First-principles data

ordered MgSe0.2S0.8 (R-3m)
functional: r2SCAN+rVV10
unit cell volume (hexagonal axes, 30 atoms): 540.6 Å³

MoCdZn8 (P-3m1)
functional: r²SCAN
volume of the conventional unit cell (Z = 2): 298.2 Å³

ordered Mg0.4Cd0.4Hg0.2Te0.4Se0.6 (P1)
functional: PET-OMat-S+D3(BJ) (machine-learned potential)
unit-cell volume (10 atoms): 301.3 Å³

NaLi2Sb (Fm-3m)
functional: r²SCAN
volume of the unit cell (Z = 4): 314.7 Å³

Pd2Au3In2Si3 (P2/m)
functional: PET-OMat-S (machine-learned potential)
cell volume: 184.1 Å³
number of atoms in the cell: 10
volume per atom: 18.41 Å³

Co2Ni2PtAl5 (P2/m)
functional: r²SCAN
volume of the unit cell: 120.8 Å³
number of formula units Z: 1

Ti9Zn3CN2 (P-3m1)
functional: r2SCAN+D3(BJ)
cell volume: 204.4 Å³
number of formula units Z: 1

In2TeS (Ama2)
functional: PET-OMat-S (machine-learned potential)
cell volume: 976.2 Å³
number of formula units Z: 8